Task: estimate the DFT (r2SCAN) result for orthorhombic YScCo2Ga [Imm2, No. 44].
Answer: E above hull 137 meV per atom, cohesive energy 4.42 eV/atom, total DOS at the Fermi energy 0.71 per eV per atom, band value of the electronic specific heat coefficient 8.40 mJ/(mol K²) and ρ$_{calc}$ 6.23 g/cm^3

Task: estimate the DFT (r2SCAN) result for Zr$_{2}$Co$_{6}$C [No. 225].
Answer: E above hull 175 meV per atom, cohesive energy 5.41 eV/atom, total DOS at the Fermi energy 0.29 per eV per atom, band value of the electronic specific heat coefficient 6.21 mJ/(mol K²) and ρ$_{calc}$ 8.71 g/cm^3

Q: What does DFT (r2SCAN) give for La$_{2}$Pd$_{4}$Al$_{3}$Si [No. 115]?
A: The E above hull is 39 meV per atom, the cohesive energy is 4.86 eV/atom, the total DOS at the Fermi energy is 0.64 per eV per atom, the band value of the electronic specific heat coefficient is 15.0 mJ/(mol K²) and the ρ$_{calc}$ is 6.96 g/cm^3.

Task: estimate the DFT (r2SCAN) result for CoPd$_{6}$Pt [No. 12].
Answer: E above hull 28 meV per atom, cohesive energy 4.39 eV/atom, total DOS at the Fermi energy 1.11 per eV per atom, band value of the electronic specific heat coefficient 20.88 mJ/(mol K²), ρ$_{calc}$ 12.66 g/cm^3 and formation energy with SOC -0.018 eV/atom

Task: estimate the DFT (r2SCAN) result for LaMnOSe2 [C2/m].
Answer: E above hull 2 meV per atom, cohesive energy 5.11 eV/atom, total DOS at the Fermi energy 0.26 per eV per atom, band value of the electronic specific heat coefficient 3.10 mJ/(mol K²) and ρ$_{calc}$ 6.25 g/cm^3

Task: estimate the DFT (r2SCAN) result for Zr$_{2}$Co$_{3}$Ru [No. 166].
Answer: E above hull 99 meV per atom, cohesive energy 5.59 eV/atom, total DOS at the Fermi energy 0.84 per eV per atom, band value of the electronic specific heat coefficient 11.82 mJ/(mol K²) and ρ$_{calc}$ 8.69 g/cm^3

Q: What does DFT (r2SCAN) give for Y2Sc2CSb2 [I4/mmm]?
A: The E above hull is 0.0 meV per atom, the cohesive energy is 5.25 eV/atom, the total DOS at the Fermi energy is 0.56 per eV per atom, the band value of the electronic specific heat coefficient is 9.24 mJ/(mol K²), the ρ$_{calc}$ is 5.49 g/cm^3 and the formation energy with SOC is -1.102 eV/atom.

Task: estimate the DFT (r2SCAN) result for Y$_{3}$Co$_{7}$B$_{2}$ [No. 194].
Answer: E above hull 91 meV per atom, cohesive energy 5.03 eV/atom, total DOS at the Fermi energy 0.57 per eV per atom, band value of the electronic specific heat coefficient 16.1 mJ/(mol K²) and ρ$_{calc}$ 7.36 g/cm^3

Q: What does DFT (r2SCAN) give for Sr$_{2}$Pd$_{2}$Zn [No. 15]?
A: The E above hull is 0.0 meV per atom, the cohesive energy is 3.26 eV/atom, the total DOS at the Fermi energy is 0.45 per eV per atom, the band value of the electronic specific heat coefficient is 5.30 mJ/(mol K²) and the ρ$_{calc}$ is 6.28 g/cm^3.

Task: estimate the DFT (r2SCAN) result for TiNiRhGa [No. 119].
Answer: E above hull 33 meV per atom, cohesive energy 5.12 eV/atom, total DOS at the Fermi energy 0.21 per eV per atom, band value of the electronic specific heat coefficient 2.00 mJ/(mol K²) and ρ$_{calc}$ 8.73 g/cm^3

Task: estimate the DFT (r2SCAN) result for FeB2 [P63/mmc].
Answer: E above hull 68 meV per atom, cohesive energy 5.79 eV/atom, total DOS at the Fermi energy 0.28 per eV per atom, band value of the electronic specific heat coefficient 1.98 mJ/(mol K²) and ρ$_{calc}$ 5.65 g/cm^3

Task: estimate the DFT (r2SCAN) result for CaZrAs [P4/nmm].
Answer: E above hull 67 meV per atom, cohesive energy 4.62 eV/atom, total DOS at the Fermi energy 0.24 per eV per atom, band value of the electronic specific heat coefficient 1.68 mJ/(mol K²) and ρ$_{calc}$ 4.89 g/cm^3

Task: estimate the DFT (r2SCAN) result for CuGa$_{5}$O$_{8}$ [No. 216].
Answer: E above hull 82 meV per atom, cohesive energy 4.76 eV/atom, total DOS at the Fermi energy 0.21 per eV per atom, band value of the electronic specific heat coefficient 7.0 mJ/(mol K²) and ρ$_{calc}$ 6.22 g/cm^3

Q: What does DFT (r2SCAN) give for Sc$_{5}$ZnGa$_{3}$ [No. 193]?
A: The E above hull is 32 meV per atom, the cohesive energy is 3.92 eV/atom, the total DOS at the Fermi energy is 0.76 per eV per atom, the band value of the electronic specific heat coefficient is 16.11 mJ/(mol K²) and the ρ$_{calc}$ is 4.68 g/cm^3.

Q: What does DFT (r2SCAN) give for HfTi$_{2}$ [No. 191]?
A: The E above hull is 0.0 meV per atom, the cohesive energy is 5.26 eV/atom, the total DOS at the Fermi energy is 0.57 per eV per atom, the band value of the electronic specific heat coefficient is 4.05 mJ/(mol K²), the ρ$_{calc}$ is 7.93 g/cm^3 and the formation energy with SOC is -0.021 eV/atom.

Task: estimate the DFT (r2SCAN) result for SrMnAl$_{9}$ [No. 194].
Answer: E above hull 52 meV per atom, cohesive energy 3.55 eV/atom, total DOS at the Fermi energy 0.38 per eV per atom, band value of the electronic specific heat coefficient 9.8 mJ/(mol K²) and ρ$_{calc}$ 3.19 g/cm^3

Q: What does DFT (r2SCAN) give for HfTiRuRh [F-43m]?
A: The E above hull is 97 meV per atom, the cohesive energy is 6.49 eV/atom, the total DOS at the Fermi energy is 0.85 per eV per atom, the band value of the electronic specific heat coefficient is 8.00 mJ/(mol K²), the ρ$_{calc}$ is 11.29 g/cm^3 and the formation energy with SOC is -0.800 eV/atom.

Task: estimate the DFT (r2SCAN) result for ordered Ba$_{0.25}$Ca$_{0.75}$Zn [No. 123].
Answer: E above hull 69 meV per atom, cohesive energy 1.95 eV/atom, total DOS at the Fermi energy 0.69 per eV per atom, band value of the electronic specific heat coefficient 3.24 mJ/(mol K²) and ρ$_{calc}$ 4.01 g/cm^3

Q: What does DFT (r2SCAN) give for Y2AlSn [Amm2]?
A: The E above hull is 54 meV per atom, the cohesive energy is 4.48 eV/atom, the total DOS at the Fermi energy is 0.64 per eV per atom, the band value of the electronic specific heat coefficient is 6.00 mJ/(mol K²), the ρ$_{calc}$ is 5.09 g/cm^3 and the formation energy with SOC is -0.712 eV/atom.

Task: estimate the DFT (r2SCAN) result for Ba12Ag6N [R-3].
Answer: E above hull 55 meV per atom, cohesive energy 2.65 eV/atom, total DOS at the Fermi energy 0.66 per eV per atom, band value of the electronic specific heat coefficient 29.4 mJ/(mol K²) and ρ$_{calc}$ 4.67 g/cm^3

Q: What does DFT (r2SCAN) give for Mg$_{3}$Pt$_{3}$In [No. 166]?
A: The E above hull is 87 meV per atom, the cohesive energy is 4.24 eV/atom, the total DOS at the Fermi energy is 0.41 per eV per atom, the band value of the electronic specific heat coefficient is 6.79 mJ/(mol K²), the ρ$_{calc}$ is 10.14 g/cm^3 and the formation energy with SOC is -0.694 eV/atom.

Q: What does DFT (r2SCAN) give for Th$_{2}$Fe$_{2}$Sn$_{2}$C [No. 12]?
A: The E above hull is 49 meV per atom, the cohesive energy is 5.41 eV/atom, the total DOS at the Fermi energy is 0.32 per eV per atom, the band value of the electronic specific heat coefficient is 5.32 mJ/(mol K²), the ρ$_{calc}$ is 9.42 g/cm^3 and the formation energy with SOC is -0.362 eV/atom.

Q: What does DFT (r2SCAN) give for Mn$_{6}$CN [No. 148]?
A: The E above hull is 57 meV per atom, the cohesive energy is 4.15 eV/atom, the total DOS at the Fermi energy is 0.72 per eV per atom, the band value of the electronic specific heat coefficient is 13.68 mJ/(mol K²) and the ρ$_{calc}$ is 6.21 g/cm^3.

Q: What does DFT (r2SCAN) give for ZrMoCr [Imma]?
A: The E above hull is 71 meV per atom, the cohesive energy is 4.93 eV/atom, the total DOS at the Fermi energy is 0.55 per eV per atom, the band value of the electronic specific heat coefficient is 3.90 mJ/(mol K²) and the ρ$_{calc}$ is 7.71 g/cm^3.

Q: What does DFT (r2SCAN) give for Sc$_{9}$In$_{3}$O$_{2}$ [No. 164]?
A: The E above hull is 9 meV per atom, the cohesive energy is 4.76 eV/atom, the total DOS at the Fermi energy is 0.57 per eV per atom, the band value of the electronic specific heat coefficient is 18.6 mJ/(mol K²) and the ρ$_{calc}$ is 4.84 g/cm^3.

Task: estimate the DFT (r2SCAN) result for YCoGe2 [Immm].
Answer: E above hull 16 meV per atom, cohesive energy 4.76 eV/atom, total DOS at the Fermi energy 0.34 per eV per atom, band value of the electronic specific heat coefficient 3.20 mJ/(mol K²) and ρ$_{calc}$ 7.03 g/cm^3

Task: estimate the r2SCAN+rVV10 result for PdPtSe$_{4}$ [No. 10].
Answer: E above hull 4 meV per atom, cohesive energy 3.94 eV/atom, total DOS at the Fermi energy 0.31 per eV per atom, band value of the electronic specific heat coefficient 4.38 mJ/(mol K²), ρ$_{calc}$ 8.41 g/cm^3 and formation energy with SOC -0.375 eV/atom

Q: What does DFT (r2SCAN) give for rhombohedral Ba2NiRhIn6 [R-3m, No. 166]?
A: The E above hull is 70 meV per atom, the cohesive energy is 3.33 eV/atom, the total DOS at the Fermi energy is 0.24 per eV per atom, the band value of the electronic specific heat coefficient is 5.6 mJ/(mol K²) and the ρ$_{calc}$ is 6.98 g/cm^3.

Task: estimate the r2SCAN+rVV10 result for LaS [P63/mmc].
Answer: E above hull 65 meV per atom, cohesive energy 6.05 eV/atom, total DOS at the Fermi energy 0.20 per eV per atom, band value of the electronic specific heat coefficient 0.92 mJ/(mol K²) and ρ$_{calc}$ 5.55 g/cm^3
Experimentally, LaS (Fm-3m) has a cohesive energy of 281.16 kcal/mol, a Sommerfeld coefficient of 3.28 mJ/(mol K²) and a density of 5.61 g/cm³ (x-ray).

Task: estimate the DFT (r2SCAN) result for TaFe$_{4}$Pd [No. 216].
Answer: E above hull 57 meV per atom, cohesive energy 5.20 eV/atom, total DOS at the Fermi energy 0.33 per eV per atom, band value of the electronic specific heat coefficient 4.68 mJ/(mol K²), ρ$_{calc}$ 10.79 g/cm^3 and formation energy with SOC -0.080 eV/atom

Task: estimate the DFT (r2SCAN) result for Fe5Pt [P4/mmm].
Answer: E above hull 33 meV per atom, cohesive energy 4.96 eV/atom, total DOS at the Fermi energy 0.54 per eV per atom, band value of the electronic specific heat coefficient 7.56 mJ/(mol K²), ρ$_{calc}$ 10.51 g/cm^3 and formation energy with SOC -0.122 eV/atom

Task: estimate the DFT (r2SCAN) result for La$_{3}$Ge$_{4}$Si$_{2}$ [No. 12].
Answer: E above hull 69 meV per atom, cohesive energy 4.75 eV/atom, total DOS at the Fermi energy 0.61 per eV per atom, band value of the electronic specific heat coefficient 12.87 mJ/(mol K²) and ρ$_{calc}$ 6.04 g/cm^3